Simulation summary

r2SCAN+rVV10 gives LuKSe2 (space group R-3m) an energy separation between the two highest valence bands of 0.00 eV.